Simulation summary

With r2SCAN+D3(BJ)-ATM+SOC, we obtain for Nb$_5$V$_3$Au$_4$ (P1) a near-Fermi-level density of states (DOS, window half-width ≈ 0.4 eV) of 0.897 states/eV per atom.
With r2SCAN, we obtain for La$_2$GaSi$_2$ (Immm) a formation enthalpy of -0.68 eV per atom.